Simulation summary

* Li₄ZnTeO₆ in C2/m: r2SCAN, harmonic r2SCAN ratio of the top to the bottom of the first phonon gap (1 if gapless) 1, zero-point energy E_ZP from r2SCAN phonons 69.8 meV per atom, r²SCAN-calculated S_vib at 298 K 200 J/(mol K)
* SiO₂ in C2/m: r2SCAN, harmonic r2SCAN ratio of the top to the bottom of the first phonon gap (1 if gapless) 1, zero-point energy E_ZP from r2SCAN phonons 108.3 meV per atom, r²SCAN-calculated S_vib at 298 K 24.6 J/(mol K); vs observed: SiO2 (quartz, P3121): standard entropy 41.84 J/(mol K) (298.15 K)
* Pd₃CdH in Pm3̄m, element: H: r2SCAN, harmonic r2SCAN ratio of the top to the bottom of the first phonon gap (1 if gapless) 1.36, zero-point energy E_ZP from r2SCAN phonons 32.3 meV per atom, r²SCAN-calculated S_vib at 298 K 172.0 J/(mol K), hydrogen phonon band centre ω_av (r2SCAN) 368 cm-1, mean force constant of H (r2SCAN) 8 N/m, 1D u_rms(H) at 0 K (r2SCAN) 0.2154 Å
* PdSn₂ in Fm3̄m: r2SCAN, harmonic r2SCAN ratio of the top to the bottom of the first phonon gap (1 if gapless) 1, zero-point energy E_ZP from r2SCAN phonons 20.1 meV per atom, r²SCAN-calculated S_vib at 298 K 130.2 J/(mol K)
* Hf₂TiO₆ in P2₁/c: r2SCAN, harmonic r2SCAN ratio of the top to the bottom of the first phonon gap (1 if gapless) 1, zero-point energy E_ZP from r2SCAN phonons 70.4 meV per atom, r²SCAN-calculated S_vib at 298 K 162.9 J/(mol K)
* AlPO4 in P-1: r2SCAN, harmonic r2SCAN ratio of the top to the bottom of the first phonon gap (1 if gapless) 1.17, zero-point energy E_ZP from r2SCAN phonons 103.7 meV per atom, r²SCAN-calculated S_vib at 298 K 75.6 J/(mol K); vs observed: AlPO4 (phase not stated): standard entropy 90.8 J/(mol K) (single crystal, 298 K)
* MgZr₃C₂ in P6₃/mmc, element: Zr: r2SCAN, harmonic r2SCAN ratio of the top to the bottom of the first phonon gap (1 if gapless) 1.7, zero-point energy E_ZP from r2SCAN phonons 56.8 meV per atom, r²SCAN-calculated S_vib at 298 K 132.0 J/(mol K), zirconium phonon band centre ω_av (r2SCAN) 200 cm-1, mean force constant of Zr (r2SCAN) 239 N/m, 1D u_rms(Zr) at 0 K (r2SCAN) 0.0324 Å
* MgGeO₃ in R3c: r2SCAN, harmonic r2SCAN ratio of the top to the bottom of the first phonon gap (1 if gapless) 1.07, zero-point energy E_ZP from r2SCAN phonons 78.4 meV per atom, r²SCAN-calculated S_vib at 298 K 69.5 J/(mol K); vs observed: MgGeO3 (phase not stated): standard entropy 70.5 J/(mol K) (298 K)
* Dy₃NpO₈ in I4/mmm: r2SCAN, harmonic r2SCAN ratio of the top to the bottom of the first phonon gap (1 if gapless) 1, zero-point energy E_ZP from r2SCAN phonons 60.6 meV per atom, r²SCAN-calculated S_vib at 298 K 254 J/(mol K)
* SrMg₂Bi₂ in P3̄m1: r2SCAN, harmonic r2SCAN ratio of the top to the bottom of the first phonon gap (1 if gapless) 1.32, zero-point energy E_ZP from r2SCAN phonons 23.9 meV per atom, r²SCAN-calculated S_vib at 298 K 207.5 J/(mol K)
* PtIn₆Ga₂O₈ in Fm3̄m: r2SCAN, harmonic r2SCAN ratio of the top to the bottom of the first phonon gap (1 if gapless) 1.1, zero-point energy E_ZP from r2SCAN phonons 52.6 meV per atom, r²SCAN-calculated S_vib at 298 K 413 J/(mol K)
* Nd₄ZnSe₃ in I4/mmm, element: Zn: r2SCAN, harmonic r2SCAN ratio of the top to the bottom of the first phonon gap (1 if gapless) 1, zero-point energy E_ZP from r2SCAN phonons 23.1 meV per atom, r²SCAN-calculated S_vib at 298 K 318.4 J/(mol K), zinc phonon band centre ω_av (r2SCAN) 137 cm-1, mean force constant of Zn (r2SCAN) 75 N/m, 1D u_rms(Zn) at 0 K (r2SCAN) 0.0455 Å
* La3MgO in Pm-3m: r2SCAN, harmonic r2SCAN ratio of the top to the bottom of the first phonon gap (1 if gapless) 1.12, zero-point energy E_ZP from r2SCAN phonons 27.6 meV per atom, r²SCAN-calculated S_vib at 298 K 192.5 J/(mol K), wavenumber of the octahedral tilting mode at the r2SCAN level (negative when imaginary) 32 cm-1
* KAgSe₂ in P4/mbm, element: Ag: r2SCAN+rVV10, harmonic r2SCAN ratio of the top to the bottom of the first phonon gap (1 if gapless) 1.33, zero-point energy E_ZP from r2SCAN phonons 23.2 meV per atom, r²SCAN-calculated S_vib at 298 K 167.2 J/(mol K), silver phonon band centre ω_av (r2SCAN) 137 cm-1, average spring constant of silver atoms at the r2SCAN level with a dispersion correction 167 N/m, 1D u_rms(Ag) at 0 K (r2SCAN) 0.044 Å
* Cs₂Zr₉Ru₁₂Al₅Sb₂ in P4̄m2, element: Cs: r2SCAN, harmonic r2SCAN ratio of the top to the bottom of the first phonon gap (1 if gapless) 1.07, zero-point energy E_ZP from r2SCAN phonons 32.0 meV per atom, r²SCAN-calculated S_vib at 298 K 987 J/(mol K), cesium phonon band centre ω_av (r2SCAN) 60 cm-1, mean force constant of Cs (r2SCAN) 31 N/m
* HoTaN₂ in P6₃/mmc: r2SCAN, harmonic r2SCAN ratio of the top to the bottom of the first phonon gap (1 if gapless) 2.12, zero-point energy E_ZP from r2SCAN phonons 66.0 meV per atom, r²SCAN-calculated S_vib at 298 K 80.0 J/(mol K)